Computed values

rhombohedral La2OCl (R-3m)
functional: LAK
V/N: 22.4 Å³ per atom

(110)-oriented monoclinic InGa2AlO6 surface (C2/c)
functional: DFT-PBEsol
valence band maximum below the vacuum level: 6.77 eV